## ordered MgSe₀.₅S₀.₅ (space group No. 166), V(S) center
r2SCAN with HSE06 band edges results
(+/2+) level relative to the valence band maximum: 1.76 eV
(+/2+) level's depth below the conduction band minimum: 1.14 eV
(0/+) level relative to the valence band maximum: 2.08 eV
(0/+) level's depth below the conduction band minimum: 0.81 eV

## gamma-silicon nitride (space group No. 227), P(N) center
r2SCAN with HSE06 band edges results
remark: further charges may be stable
(-/0) level relative to the valence band maximum: 4.49 eV
(-/0) level's depth below the conduction band minimum: 0.26 eV
(2-/-) level relative to the valence band maximum: 4.69 eV

## orthorhombic Sb2Se3 (space group Pnma), interstitial Se
hybrid DFT (HSE06) results
(3+/4+) level relative to the valence band maximum: 0.07 eV
(3+/4+) level's depth below the conduction band minimum: 1.33 eV
(2+/3+) level relative to the valence band maximum: 0.38 eV
(2+/3+) level's depth below the conduction band minimum: 1.02 eV
(0/2+) level relative to the valence band maximum: 0.65 eV
(0/2+) level's depth below the conduction band minimum: 0.76 eV

## BaTeS3 (space group Pnma), P on S's site, site 8d at 0.12 0.51 0.84
hybrid DFT (HSE06) results
(2+/3+) level relative to the valence band maximum: 0.95 eV
(2+/3+) level's depth below the conduction band minimum: 1.73 eV
(+/2+) level relative to the valence band maximum: 0.99 eV
(+/2+) level's depth below the conduction band minimum: 1.69 eV
(0/+) level relative to the valence band maximum: 1.25 eV
(0/+) level's depth below the conduction band minimum: 1.43 eV

## Ag₃PSe₄ (space group No. 31), Br(Se) center, Wyckoff site 2a, x = 0, y = 0.81, z = 0.07
hybrid DFT (HSE06) results
(0/+) level relative to the valence band maximum: 0.74 eV
(0/+) level's depth below the conduction band minimum: 0.67 eV
(-/0) level relative to the valence band maximum: 0.75 eV
(-/0) level's depth below the conduction band minimum: 0.66 eV

## InNbO4 (space group P2/c), Nb vacancy
hybrid DFT (HSE06) results
remark: further charges may be stable
(5-/4-) level relative to the valence band maximum: 2.73 eV
(5-/4-) level's depth below the conduction band minimum: 2.14 eV

## diamond (carbon), Sn(C)–Be(C) center
hybrid DFT (HSE06) results
(0/+) level relative to the valence band maximum: 0.45 eV
(0/+) level's depth below the conduction band minimum: 4.85 eV
(-/0) level relative to the valence band maximum: 4.89 eV
(-/0) level's depth below the conduction band minimum: 0.42 eV
(2-/-) level relative to the valence band maximum: 5.27 eV
(2-/-) level's depth below the conduction band minimum: 0.03 eV

## Ba₂TiS₄ (space group No. 11), V(S) center, Wyckoff 4f, x = -0.01, y = 0.01, z = 0.72
r2SCAN+rVV10 with HSE06 band edges results
remark: further charges may be stable
(+/2+) level relative to the valence band maximum: 1.52 eV
(+/2+) level's depth below the conduction band minimum: 1.78 eV
(0/+) level relative to the valence band maximum: 2.49 eV
(0/+) level's depth below the conduction band minimum: 0.81 eV

## Ag₂CdGeTeSe₃ (space group No. 8), Co(Ge) center
hybrid DFT (HSE06) results
(-/0) level relative to the valence band maximum: 0.23 eV
(-/0) level's depth below the conduction band minimum: 0.47 eV
(2-/-) level relative to the valence band maximum: 0.57 eV
(2-/-) level's depth below the conduction band minimum: 0.13 eV

## a-Zn₂₀Sn₂₀O₆₀, Cuᵢ center, mean value for the sites sampled
hybrid DFT (HSE06) results
remark: this method failed its lab check; a learned potential made the glass; only 1 of 6 sites gave a value
(0/+) level relative to the valence band maximum: 3.13 eV
(0/+) level's depth below the conduction band minimum: -0.69 eV
(-/0) level relative to the valence band maximum: 2.72 eV
(-/0) level's depth below the conduction band minimum: -0.28 eV
(-/+) level relative to the valence band maximum: 2.93 eV
(-/+) level's depth below the conduction band minimum: -0.49 eV

## Ba₃ZnPtO₆ (space group No. 167), Zn(Ba) center
r2SCAN with HSE06 band edges results
remark: further charges may be stable
(0/+) level relative to the valence band maximum: 0.53 eV
(0/+) level's depth below the conduction band minimum: 3.78 eV

## HfZrO4 (space group Pc), Al on Hf's site next to F on O's site, an ordered alloy
hybrid DFT (HSE06) results
(0/+) level relative to the valence band maximum: 0.67 eV
(0/+) level's depth below the conduction band minimum: 4.92 eV
(-/0) level relative to the valence band maximum: 5.40 eV
(-/0) level's depth below the conduction band minimum: 0.18 eV
(2-/-) level relative to the valence band maximum: 5.43 eV
(2-/-) level's depth below the conduction band minimum: 0.15 eV

## Rb₂Mg₅As₄ (space group No. 63), Hᵢ center
DD-RSH-CAM results
(-/+) level relative to the valence band maximum: 1.39 eV
(-/+) level's depth below the conduction band minimum: 1.03 eV

## CuPdSbS₃ (space group No. 19), F(S) center, Wyckoff site 4a, x = 0.22, y = 0.13, z = 0.91
hybrid DFT (HSE06) results
(0/+) level relative to the valence band maximum: 0.77 eV
(0/+) level's depth below the conduction band minimum: 0.58 eV
(-/0) level relative to the valence band maximum: 0.91 eV
(-/0) level's depth below the conduction band minimum: 0.43 eV

## BiMgVO5 (space group P21/c), Pb on Bi's site
r2SCAN with HSE06 band edges results
(-/0) level relative to the valence band maximum: 1.39 eV
(-/0) level's depth below the conduction band minimum: 3.00 eV

## C-type scandia, Si(Sc)–Mg(Sc) center
DFT (r2SCAN) results
(+/2+) level relative to the valence band maximum: 0.06 eV
(0/+) level relative to the valence band maximum: 0.36 eV
(2-/0) level relative to the valence band maximum: 4.46 eV

## Ba₇Zr(BO₃)₆ (space group No. 148), N(O) center, Wyck. 18f, x/a = 0.04, y/b = 0.15, z/c = 0.38
DD-RSH-CAM results
(0/+) level relative to the valence band maximum: 2.03 eV
(0/+) level's depth below the conduction band minimum: 5.80 eV
(-/0) level relative to the valence band maximum: 3.70 eV
(-/0) level's depth below the conduction band minimum: 4.13 eV

## monoclinic hafnia (space group No. 14), Sr(Hf)–Lu(Hf) center
PBE0 results
remark: the host may rearrange around Lu_Hf–Sr_Hf(+2); the host may rearrange around Lu_Hf–Sr_Hf(0)
(0/2+) level relative to the valence band maximum: 0.55 eV

## Ba₂Ti₄O₉F₂ (space group No. 12), F(O) center, site multiplicity 4, Wyckoff letter i, coordinates 0.12, 0, 0.35
DD-RSH-CAM results
remark: further charges may be stable
(0/+) level relative to the valence band maximum: 3.86 eV

## LaSiBO₅ (space group No. 144), P(Si) center
hybrid DFT (HSE06) results
(-/+) level relative to the valence band maximum: 4.87 eV
(-/+) level's depth below the conduction band minimum: 2.30 eV
(3-/-) level relative to the valence band maximum: 5.93 eV
(3-/-) level's depth below the conduction band minimum: 1.25 eV

## amorphous Hf2Si2O5N2, interstitial Ag, mean over sites
DFT (r2SCAN) results
remark: the same calculation in HSE06 failed its lab check in oxides; a learned potential made the glass
(+/2+) level relative to the valence band maximum: 0.05 eV
(0/+) level relative to the valence band maximum: 2.66 eV
(-/0) level relative to the valence band maximum: 2.65 eV
(-/+) level relative to the valence band maximum: 2.65 eV

## Zn₃SeS₂ (space group No. 9), Seᵢ center
hybrid DFT (HSE06) results
(+/2+) level relative to the valence band maximum: 0.37 eV
(+/2+) level's depth below the conduction band minimum: 2.62 eV
(0/+) level relative to the valence band maximum: 0.61 eV
(0/+) level's depth below the conduction band minimum: 2.37 eV

## MoSeS (molybdenum sulfide selenide) (space group No. 187), S(Mo) center, Wyckoff position 1d (1/3, 2/3, 0.5)
hybrid DFT (HSE06) results
(0/+) level relative to the valence band maximum: 0.33 eV
(0/+) level's depth below the conduction band minimum: 0.66 eV
(-/0) level relative to the valence band maximum: 0.97 eV
(-/0) level's depth below the conduction band minimum: 0.02 eV

## MgSiP₂ (magnesium silicon phosphide) (space group No. 33), Mg(Si) center
hybrid DFT (HSE06) results
remark: further charges may be stable
(2-/-) level relative to the valence band maximum: 0.86 eV
(2-/-) level's depth below the conduction band minimum: 1.69 eV